First-principles data

Within r²SCAN, Sn2GaV2 (Cmce, no. 64) (remark: metallic, and in good metals electrons carry most of the heat) is found to have a ratio of bulk modulus to shear modulus of 1.45, a speed of longitudinal sound waves of 5.03 km/s, a shear wave velocity of 3.01 km/s, an average speed of sound of 3.33 km/s, a Debye temperature of 380 K and a minimal lattice thermal conductivity (k_min) of 0.90 W/(m·K).
Within r²SCAN, Ge3O4 (P4_2/mbc, no. 135) is found to have a ratio of bulk modulus to shear modulus of 2.80, a speed of longitudinal sound waves of 5.03 km/s, a shear wave velocity of 2.48 km/s, an average speed of sound of 2.78 km/s, a Debye temperature of 352 K and a minimal lattice thermal conductivity (k_min) of 1.0 W/(m·K).
Within r²SCAN, Zn3MgY4 (Pmmm, no. 47) (remark: metallic, and in good metals electrons carry most of the heat) is found to have a ratio of bulk modulus to shear modulus of 1.74, a speed of longitudinal sound waves of 4.53 km/s, a shear wave velocity of 2.58 km/s, an average speed of sound of 2.87 km/s, a Debye temperature of 297 K and a minimal lattice thermal conductivity (k_min) of 0.65 W/(m·K).
Within r²SCAN, ScP3O9 (Cc, no. 9) is found to have a ratio of bulk modulus to shear modulus of 1.18, a speed of longitudinal sound waves of 6.20 km/s, a shear wave velocity of 3.91 km/s, an average speed of sound of 4.30 km/s, a Debye temperature of 542 K and a minimal lattice thermal conductivity (k_min) of 1.4 W/(m·K).
Within r2SCAN+U, double perovskite WMnCa2O6 is found to have a ratio of bulk modulus to shear modulus of 2.08, a speed of longitudinal sound waves of 6.45 km/s, a shear wave velocity of 3.49 km/s, an average speed of sound of 3.89 km/s, a Debye temperature of 506 K and a minimal lattice thermal conductivity (k_min) of 1.4 W/(m·K).
K3NaRu2O8 (C2/c) was studied in r²SCAN, where its ratio of bulk modulus to shear modulus equals 1.72, its speed of longitudinal sound waves equals 3.97 km/s, its shear wave velocity equals 2.27 km/s, its average speed of sound equals 2.52 km/s, its Debye temperature equals 295 K and its minimal lattice thermal conductivity (k_min) equals 0.73 W/(m·K).
Within r²SCAN, TaO(PO4) (Cc) is found to have a ratio of bulk modulus to shear modulus of 1.46, a speed of longitudinal sound waves of 5.34 km/s, a shear wave velocity of 3.20 km/s, an average speed of sound of 3.54 km/s, a Debye temperature of 451 K and a minimal lattice thermal conductivity (k_min) of 1.2 W/(m·K).
Within r²SCAN, NiCu (Pmma) (remark: metallic, and in good metals electrons carry most of the heat) is found to have a ratio of bulk modulus to shear modulus of 2.81, a speed of longitudinal sound waves of 5.46 km/s, a shear wave velocity of 2.68 km/s, an average speed of sound of 3.01 km/s, a Debye temperature of 404 K and a minimal lattice thermal conductivity (k_min) of 1.2 W/(m·K).
HoCoSi2 (Cmcm) was studied in r²SCAN (remark: metallic, and in good metals electrons carry most of the heat), where its ratio of bulk modulus to shear modulus equals 2.08, its speed of longitudinal sound waves equals 5.53 km/s, its shear wave velocity equals 2.99 km/s, its average speed of sound equals 3.34 km/s, its Debye temperature equals 395 K and its minimal lattice thermal conductivity (k_min) equals 1.0 W/(m·K).
La7SiBi2N2 (I4/mmm, no. 139) was studied in r2SCAN+rVV10 (remark: metallic, and in good metals electrons carry most of the heat), where its ratio of bulk modulus to shear modulus equals 1.92, its speed of longitudinal sound waves equals 3.92 km/s, its shear wave velocity equals 2.17 km/s, its average speed of sound equals 2.42 km/s, its Debye temperature equals 238 K and its minimal lattice thermal conductivity (k_min) equals 0.50 W/(m·K).
C2H6Br2SSe (P2_1/c, no. 14) was studied in r2SCAN+rVV10, where its ratio of bulk modulus to shear modulus equals 2.36, its speed of longitudinal sound waves equals 2.56 km/s, its shear wave velocity equals 1.34 km/s, its average speed of sound equals 1.49 km/s, its Debye temperature equals 181 K and its minimal lattice thermal conductivity (k_min) equals 0.48 W/(m·K).
Within r2SCAN+rVV10, C10H12N4O (P2/c, no. 13) is found to have a ratio of bulk modulus to shear modulus of 1.97, a speed of longitudinal sound waves of 3.97 km/s, a shear wave velocity of 2.18 km/s, an average speed of sound of 2.43 km/s, a Debye temperature of 348 K and a minimal lattice thermal conductivity (k_min) of 1.1 W/(m·K).
Within r²SCAN, PdHf2P2 (P6_3/mmc, no. 194) (remark: metallic, and in good metals electrons carry most of the heat) is found to have a ratio of bulk modulus to shear modulus of 2.75, a speed of longitudinal sound waves of 4.92 km/s, a shear wave velocity of 2.43 km/s, an average speed of sound of 2.73 km/s, a Debye temperature of 317 K and a minimal lattice thermal conductivity (k_min) of 0.83 W/(m·K).
Within r²SCAN, AgNi3Zr8 (P4/mmm, no. 123) (remark: metallic, and in good metals electrons carry most of the heat) is found to have a ratio of bulk modulus to shear modulus of 2.52, a speed of longitudinal sound waves of 4.99 km/s, a shear wave velocity of 2.54 km/s, an average speed of sound of 2.85 km/s, a Debye temperature of 317 K and a minimal lattice thermal conductivity (k_min) of 0.78 W/(m·K).
Within r²SCAN, Zn6Cu6Zr (Immm, no. 71) (remark: metallic, and in good metals electrons carry most of the heat) is found to have a ratio of bulk modulus to shear modulus of 2.70, a speed of longitudinal sound waves of 4.84 km/s, a shear wave velocity of 2.41 km/s, an average speed of sound of 2.71 km/s, a Debye temperature of 339 K and a minimal lattice thermal conductivity (k_min) of 0.95 W/(m·K).
Within r²SCAN, ZnPt4Co (P4/mmm, no. 123) (remark: metallic, and in good metals electrons carry most of the heat) is found to have a ratio of bulk modulus to shear modulus of 2.75, a speed of longitudinal sound waves of 4.43 km/s, a shear wave velocity of 2.19 km/s, an average speed of sound of 2.46 km/s, a Debye temperature of 302 K and a minimal lattice thermal conductivity (k_min) of 0.83 W/(m·K).
Within r²SCAN, Pd5Hf3 (P4/mmm, no. 123) (remark: metallic, and in good metals electrons carry most of the heat) is found to have a ratio of bulk modulus to shear modulus of 3.04, a speed of longitudinal sound waves of 4.37 km/s, a shear wave velocity of 2.09 km/s, an average speed of sound of 2.35 km/s, a Debye temperature of 271 K and a minimal lattice thermal conductivity (k_min) of 0.71 W/(m·K).
Within r²SCAN, V6ZrP4 (P-6m2, no. 187) (remark: metallic, and in good metals electrons carry most of the heat) is found to have a ratio of bulk modulus to shear modulus of 2.00, a speed of longitudinal sound waves of 7.22 km/s, a shear wave velocity of 3.95 km/s, an average speed of sound of 4.41 km/s, a Debye temperature of 549 K and a minimal lattice thermal conductivity (k_min) of 1.5 W/(m·K).
Within r2SCAN+U, FeSbO2F2 (C2/c) is found to have a ratio of bulk modulus to shear modulus of 1.34, a speed of longitudinal sound waves of 5.20 km/s, a shear wave velocity of 3.18 km/s, an average speed of sound of 3.51 km/s, a Debye temperature of 441 K and a minimal lattice thermal conductivity (k_min) of 1.1 W/(m·K).
Within r2SCAN+U, NiAsO3 (P1, no. 1) is found to have a ratio of bulk modulus to shear modulus of 2.04, a speed of longitudinal sound waves of 5.72 km/s, a shear wave velocity of 3.11 km/s, an average speed of sound of 3.47 km/s, a Debye temperature of 452 K and a minimal lattice thermal conductivity (k_min) of 1.3 W/(m·K).
Within r2SCAN+rVV10, SmTlTe2 (R-3m, no. 166) is found to have a ratio of bulk modulus to shear modulus of 1.65, a speed of longitudinal sound waves of 2.96 km/s, a shear wave velocity of 1.72 km/s, an average speed of sound of 1.90 km/s, a Debye temperature of 173 K and a minimal lattice thermal conductivity (k_min) of 0.33 W/(m·K).
CaTa2Ir2 (I4/mmm) was studied in r²SCAN (remark: metallic, and in good metals electrons carry most of the heat), where its ratio of bulk modulus to shear modulus equals 2.75, its speed of longitudinal sound waves equals 4.36 km/s, its shear wave velocity equals 2.16 km/s, its average speed of sound equals 2.42 km/s, its Debye temperature equals 263 K and its minimal lattice thermal conductivity (k_min) equals 0.64 W/(m·K).
InAg2Ba3 (P4/mmm, no. 123) was studied in r²SCAN (remark: metallic, and in good metals electrons carry most of the heat), where its ratio of bulk modulus to shear modulus equals 1.92, its speed of longitudinal sound waves equals 2.71 km/s, its shear wave velocity equals 1.50 km/s, its average speed of sound equals 1.67 km/s, its Debye temperature equals 151 K and its minimal lattice thermal conductivity (k_min) equals 0.29 W/(m·K).
Within r²SCAN, Pd12Hf3Mg (P4/mmm, no. 123) (remark: metallic, and in good metals electrons carry most of the heat) is found to have a ratio of bulk modulus to shear modulus of 2.17, a speed of longitudinal sound waves of 4.83 km/s, a shear wave velocity of 2.58 km/s, an average speed of sound of 2.88 km/s, a Debye temperature of 343 K and a minimal lattice thermal conductivity (k_min) of 0.89 W/(m·K).